Sr2Au2Al (Fdd2) was studied in r²SCAN, where its absorption of a small sphere in water (400 to 700 nm) equals 30 μm²/μm³ and its absorption of a small sphere in water (700 to 1350 nm) equals 5.0 μm²/μm³. Within r²SCAN, scheelite ScVO4 is found to have an electronic permittivity of 5.53, an ionic permittivity of 16.2, a refractive index of 2.35, a birefringence of 0.166, a reflectance below the gap of 0.163 and an electronic polarisability of 8.97 Å³ per formula unit. Within r²SCAN, skutterudite RhP3 is found to have a formation energy of -0.67 eV/atom. The (001) surface of ZnVO3 (P-1) (15.0 Å film) was studied in vdW-DF-C09, where its largest spin moment on one atom equals 0.979 μB. Within r²SCAN, tetragonal Fe4Ni15Rh (P4/mmm) is found to have a site moments (Rh) of 0.83 μB. type-I clathrate NaBa3Si23 was studied in r²SCAN, where its wavelength (dip in reflectance) equals 620 nm and its reflectance (dip in reflectance) equals 27 %. Within r2SCAN+rVV10, hexagonal Rh2SbTe2 (P63/mmc) is found to have a wavelength (dip in reflectance) of 420 nm and a reflectance (dip in reflectance) of 45 %. Within r²SCAN, Sc6HfAl (P4/mmm) is found to have an electrons outside the atoms per formula unit of 0.48. Within r²SCAN, hexagonal ZrV6Ge6 (P6/mmm) is found to have a resistivity times mean free path along worst axis of 32.5 ×10⁻¹⁶ Ω m². orthorhombic K2AsTe2 (Pnma) was studied in r2SCAN+rVV10, where its nearest neighbours (As–As) equals 2.49 Å, its nearest neighbours (As–Te) equals 2.60 Å, its nearest neighbours (K–As) equals 3.34 Å and its nearest neighbours (K–Te) equals 3.42 Å. Within r2SCAN+U+rVV10, triclinic Tl2InVCl6 (P-1) is found to have a largest spin moment within a sphere of 1.76 μB. Within r²SCAN, monoclinic NdHo3S6 (P21/m) (temperature: 600 K) is found to have a frequency below which heat is carried in 100 nm grains (50%) of 54 cm-1 and a frequency below which heat is carried in 100 nm grains (90%) of 111 cm-1. hexagonal perovskite BaNiO3 ([0001] axis strained uniaxially by -2%) was studied in HSE, where its calculated band gap equals 3.32 eV. Within GGA-PBEsol, monoclinic Co5Te8 (C2/m) is found to have a volume of 20.3 Å³/atom. monoclinic Bi3SbTe6 (P21/m) was studied in r2SCAN+rVV10, where its shear modulus equals 8.2 GPa, its Young's modulus equals 22.4 GPa, its Poisson ratio equals 0.36, its density equals 7.07 g/cm³, its hydrostatic bulk modulus equals 25.5 GPa and its universal anisotropy index equals 8.2. Ti2CuGe (P4/mmm) (-0.5% biaxial strain in the (001) plane) was studied in optPBE-vdW, where its volume equals 15.0 Å³/atom.